First-principles data

## KVCl2F [P4/mmm]
r²SCAN+U shifted to the HSE06 gap results
refractive index for 589 nm light polarised normal to the c axis: 1.72
refractive index along the c axis at 589 nm: 1.63

## PrSbO₄ [P2₁/c]
r²SCAN shifted to the HSE06 gap results
n(589 nm) at 12° from the a axis: 1.98
589 nm refractive index for polarization 23° off the c-axis: 2.01
RI at 589 nm (along b): 2.03

## wurtzite-kesterite CZSiS
r²SCAN shifted to the HSE06 gap results
RI at 589 nm (along b): 2.61
RI at 589 nm (close to the ab-plane normal): 2.61
n(589 nm) at 4° from the a axis: 2.65

## Sr₂FeN₂ [P1̄]
r²SCAN shifted to the HSE06 gap results
589 nm refractive index for polarization 43° off the c-axis: 2.72
n(589 nm) at 32° from the a axis: 2.92
index of refraction at 11° to the b-axis for a wavelength of 589 nm: 3.40